Simulation summary

With r2SCAN+rVV10, we obtain for the neutral point defect O$_{\mathrm{i}}$ in SrNi$_{4}$SbAs$_{2}$ (P4/mmm) (32-atom cell, from the pure elements) a formation energy of -1.55 eV. Calculations on a neutral Al vacancy in Ca2AlGeAs (P-1) (30-atom cell, from the pure elements) with SCAN+rVV10 (remark: doubtful: it includes the strain energy of another functional's geometry) yield a formation energy of 1.88 eV. With LDA, we obtain for a neutral Ba vacancy (12-fold site) in Ba3SnO (Imma) (30-atom cell, from the pure elements) (remark: doubtful: it includes the strain energy of another functional's geometry) a formation energy of 2.11 eV. Calculations on the neutral point defect V$_{\mathrm{S}}$ (site 3 of 4) in SrAs$_{2}$S$_{4}$ (P1) (35-atom cell, from the pure elements) with AM05 (remark: doubtful: it includes the strain energy of another functional's geometry) yield a formation energy of 0.47 eV. Calculations on a neutral Te-on-Hg antisite in Hg2NiTeO6 (R-3) (40-atom cell, from the pure elements) with HSE06 (remark: not the ground state; doubtful: it includes the strain energy of another functional's geometry) yield a formation energy of 0.54 eV. With r2SCAN, we obtain for the neutral point defect Ag$_{\mathrm{i}}$ in intermetallic Sc$_{2}$FeAg (P4/mmm) (32-atom cell, from the pure elements) a formation energy of 2.65 eV. Calculations on the neutral point defect Na$_{\mathrm{In}}$ in Na$_{2}$BiInSe$_{4}$ (sodium bismuth indium selenide) (P2/m) (32-atom cell, from the pure elements) with HSE06 (remark: doubtful: it includes the strain energy of another functional's geometry) yield a formation energy of 1.39 eV. With PBEsol, we obtain for a neutral Se vacancy (site 2 of 2) in Zn4Se3Te (Amm2) (32-atom cell, from the pure elements) a formation energy of 3.44 eV. Calculations on a neutral Mg vacancy (7-fold site) in Mg4PdAg2 (R-3m) (28-atom cell, from the pure elements) with rev-vdW-DF2 (remark: doubtful: it includes the strain energy of another functional's geometry) yield a formation energy of 1.71 eV. Calculations on the neutral point defect V$_{\mathrm{Te}}$ (site 1 of 3) in Pb$_{8}$Se$_{3}$Te$_{5}$ (Pmm2) (32-atom cell, from the pure elements) with PET-MAD-S 1.6 (machine-learned potential) yield a formation energy of 2.23 eV. Calculations on the neutral point defect v$_{\mathrm{O}}$ in IrVO$_{5}$ (iridium vanadium oxide) (C2/c) (site 4e at 0 0.95 0.25, O-rich) with r2SCAN yield a formation energy of 2.01 eV. Calculations on the neutral point defect V$_{\mathrm{Cr}}$ in Sc$_{2}$Cr$_{4}$Si$_{5}$ (scandium chromium silicide) (Ibam) (site 8g at 0 0.31 0.25, Cr-rich) with r2SCAN yield a formation energy of 1.40 eV. Calculations on a neutral O vacancy in LiNb3O8 (P21/c) (site 4e at 0.15 0.07 0.45, O-rich) with r2SCAN yield a formation energy of 5.55 eV. Calculations on the neutral point defect V$_{\mathrm{Ca}}$ in Rb$_{4}$CaBr$_{6}$ (rubidium calcium bromide) (R$\bar{3}$c) (44-atom cell, from the pure elements) with PBEsol yield a formation energy of 8.50 eV. With r2SCAN, we obtain for the neutral point defect V$_{\mathrm{Ca}}$ in orthorhombic CaGe$_{2}$O$_{5}$ (Ca-rich) a formation energy of 11.10 eV. With HSE06, we obtain for the neutral point defect Ti$_{\mathrm{Sc}}$ in Sc$_{3}$Ti$_{5}$N$_{8}$ (scandium titanium nitride) (R$\bar{3}$m) (32-atom cell, from the pure elements) (remark: doubtful: it includes the strain energy of another functional's geometry) a formation energy of 0.69 eV.